formula; symmetry; theory; net magnetic moment [μB/formula unit]
K3NpO4(O2)2; P21/c; r²SCAN; 0.00